Calculated properties

When CuFeGe2N4 in Pc is calculated with HSE06, the net magnetization is 0.0 μB/atom.